Computed values

According to DFT-r2SCAN, Cu2TiSn (Pmmn) has a permittivity at 633 nm (ε1) of 0.43 and a permittivity at 633 nm (ε2) of 15.